First-principles data

Crystal & Space group & Case & Functional & Result \\
\hline
InSn2Bi & I4/mmm & - & r2SCAN+rVV10 & energy above hull 107 meV/atom; cohesive energy 2.94 eV/atom; states at Fermi level 0.59 per eV per atom; unenhanced Sommerfeld coefficient 5.60 mJ/(mol K²); density 7.95 g/cm³; formation energy with spin-orbit coupling 0.078 eV/atom \\
orthorhombic BaMnO$_2$Se & No. 63 & - & r2SCAN & isochoric heat capacity (50 K) 31.5 J/(mol K); isochoric heat capacity (100 K) 60.0 J/(mol K); isochoric heat capacity (200 K) 90.0 J/(mol K); isochoric heat capacity (298 K) 104.5 J/(mol K); isochoric heat capacity (600 K) 118.5 J/(mol K); isochoric heat capacity (1000 K) 122.5 J/(mol K) \\
monoclinic FeAuSb$_4$ & No. 10 & ε$_{biax}$ = -3% in the (001) plane & PBEsol+DMFT & electronic heat capacity coefficient γ 7.884 mJ/(mol K²) \\
tetragonal HoRhIn$_5$ & No. 123 & - & r2SCAN & energy above hull 0.0 meV/atom; states at Fermi level 0.29 per eV per atom; unenhanced Sommerfeld coefficient 4.76 mJ/(mol K²); density 8.84 g/cm³ \\
orthorhombic Ti$_5$Si$_2$As$_2$ & No. 64 & - & r2SCAN & energy above hull 0.0 meV/atom; cohesive energy 5.25 eV/atom; states at Fermi level 0.34 per eV per atom; unenhanced Sommerfeld coefficient 7.11 mJ/(mol K²); density 5.23 g/cm³ \\
Y2TaNbO8 & C2 & - & r2SCAN & mean linear thermal expansion coefficient at 300 K 7.723 10⁻⁶/K; mean Grüneisen parameter at 300 K 1.423; heat capacity at constant pressure at 300 K 228.8 J/(mol K); entropy at 298.15 K 224.0 J/(mol K) \\
rhombohedral La$_2$OSeF$_2$ & No. 166 & - & r2SCAN & isochoric heat capacity (50 K) 35.4 J/(mol K); isochoric heat capacity (100 K) 80.4 J/(mol K); isochoric heat capacity (200 K) 121.2 J/(mol K); isochoric heat capacity (298 K) 135.0 J/(mol K); isochoric heat capacity (600 K) 145.8 J/(mol K); isochoric heat capacity (1000 K) 148.2 J/(mol K) \\
Co3AsO8 & R-3m & - & PBEsol+DMFT & electronic heat capacity coefficient γ 128.8 mJ/(mol K²) \\
monoclinic SnGe$_2$O$_6$ & No. 15 & - & PBEsol, harmonic & ratio of the lowest phonon gap's upper edge to its lower (1 if there is no gap) by PBEsol 1.02; zero-point energy by PBEsol 73.0 meV per atom; vibrational entropy at 298 K by PBEsol 177.3 J/(mol K) \\
monoclinic ordered IrSn$_{0.5}$Ge$_{0.5}$ & No. 14 & - & r2SCAN & energy above hull 0.0 meV/atom; cohesive energy 5.67 eV/atom; states at Fermi level 0.37 per eV per atom; unenhanced Sommerfeld coefficient 1.74 mJ/(mol K²); density 13.89 g/cm³; formation energy with spin-orbit coupling -0.290 eV/atom \\
tetragonal Ca$_2$Ni$_4$PdAs$_3$ & No. 115 & - & r2SCAN & energy above hull 61 meV/atom; cohesive energy 4.19 eV/atom; states at Fermi level 0.68 per eV per atom; unenhanced Sommerfeld coefficient 16.0 mJ/(mol K²); density 6.68 g/cm³ \\
tetragonal Ti$_4$Co$_5$In & No. 123 & - & r2SCAN & energy above hull 29 meV/atom; cohesive energy 4.82 eV/atom; states at Fermi level 0.44 per eV per atom; unenhanced Sommerfeld coefficient 10.4 mJ/(mol K²); density 7.29 g/cm³ \\